First-principles data

Calculations on AsNO (I212121) with vdW-DF2 yield a volume of the unit cell of 193.2 Å³ and a number of formula units Z of 4. Calculations on PtCo₂Ni₂Si₁₀ (R3m, #160) with PBEsol yield a unit cell volume (hexagonal axes, Z = 3) of 598.6 Å³ and a volume per atom of 13.30 Å³. Calculations on Ba₃SrPt₄Ni₄ (Pmm2, #25) with MACE-MPA-0 (machine-learned potential) yield a cell volume V of 241.2 Å³, a number of atoms in the cell of 12 and a volume per atom of 20.10 Å³. Calculations on Mo (molybdenum) (Im-3m, #229) with EAM (force field) yield a unit cell volume (2 atoms) of 31.26 Å³ and a volume per atom of 15.63 Å³. Calculations on PrRu₄P₁₂ (Im-3, #204) with AM05 yield a conventional cell volume of 513.7 Å³ and a number of atoms in the cell of 34. With r2SCAN, we obtain for PbB₂HfO₆ (R-3, #148) a unit cell volume (hexagonal axes) of 367.1 Å³ and a number of formula units Z of 3. Calculations on In₃AlSb₄ (Amm2, #38) with r2SCAN yield a cell volume V (16 atoms) of 538.9 Å³. With PW91, we obtain for CdHgS₂ (P3m1, #156) a unit cell volume of 107.4 Å³ and a number of formula units Z of 1. Calculations on HfZrSi₂O₈ (Imm2, #44) with MACE-MPA-0 (machine-learned potential) yield a volume of the unit cell (24 atoms) of 251.8 Å³. With r2SCAN, we obtain for BaAg3Si (P4/nmm) a cell volume (Z = 2) of 231.6 Å³. With AM05, we obtain for NbPtCu4 (F-43m) a cell volume V of 303.4 Å³ and a number of atoms in the cell of 24. With r2SCAN+rVV10, we obtain for Ca₄N₂BrI (R-3m, #166) a unit cell volume (hexagonal axes, 24 atoms) of 513.0 Å³. With optB88-vdW, we obtain for KNCO (R3m, #160) a cell volume V (hexagonal axes, Z = 3) of 234.5 Å³ and a volume per atom of 19.54 Å³. Calculations on tetragonal perovskite barium titanium oxide with PBE yield a unit cell volume (5 atoms) of 66.75 Å³. With SOGGA, we obtain for Al₄SeS₅ (P1, #1) a cell volume V of 216.0 Å³, a number of formula units Z of 1 and a volume per atom of 21.60 Å³. With PET-OMat-S (machine-learned potential), we obtain for Sc2InAlN4 (R3m) a cell volume V (hexagonal axes) of 267.1 Å³ and a number of formula units Z of 3. With PBEsol, we obtain for LaIr3B (P-6m2) a unit cell volume of 76.20 Å³ and a number of formula units Z of 1. With SG4, we obtain for Sc₂Ag₃ (I4/mmm, #139) a volume of the unit cell of 186.8 Å³, a number of formula units Z of 2 and a volume per atom of 18.68 Å³. Calculations on IrO₃ (iridium trioxide) (Fd-3m, #227) with r2SCAN yield a volume of the unit cell of 1007 Å³, a number of formula units Z of 16 and a volume per atom of 15.74 Å³. With r2SCAN+D3(BJ), we obtain for LiS (P63/mmc) a unit cell volume (8 atoms) of 128.0 Å³. With r2SCAN+rVV10, we obtain for Co₄Mn₅S₈Cl₂ (P-4m2, #115) a unit cell volume of 385.5 Å³ and a number of formula units Z of 1. Calculations on NaSr₂LaS₄ (P2/m, #10) with LDA yield a conventional cell volume of 198.6 Å³ and a number of atoms in the cell of 8. Calculations on Ba₄Cd₂Bi₃As (Cm, #8) with PBE0 yield a conventional cell volume (20 atoms) of 765.5 Å³. Calculations on Sc₂HfB₄N (R-3m, #166) with r2SCAN yield a unit-cell volume (hexagonal axes, Z = 3) of 247.7 Å³. Calculations on SrCrF4 (I4/mcm) with r2SCAN+rVV10 yield a unit-cell volume (24 atoms) of 346.3 Å³. With r2SCAN, we obtain for La₂MgNi₂ (P4/mbm, #127) a cell volume (10 atoms) of 226.5 Å³. Calculations on BaTaO₃ (Pm-3m, #221) with r2SCAN+rVV10 yield a unit cell volume (5 atoms) of 67.92 Å³. With r2SCAN, we obtain for AgTlSTe (I2₁2₁2₁, #24) a conventional cell volume of 480.6 Å³ and a number of atoms in the cell of 16. With HSE06+D3, we obtain for InNbO4 (P2/c) a volume of the conventional unit cell (Z = 2) of 141.4 Å³. With HSE03, we obtain for Co₃Al₂Ge₂ (Immm, #71) a unit cell volume of 175.3 Å³ and a number of formula units Z of 2. With PBEsol, we obtain for HfPtS₂Se₂ (Imm2, #44) a unit cell volume (Z = 4) of 511.7 Å³ and a volume per atom of 21.32 Å³. With PET-MAD-S 1.6 (machine-learned potential), we obtain for Ti₄AlC₂Sb (P-6m2, #187) a cell volume of 114.9 Å³ and a number of atoms in the cell of 8.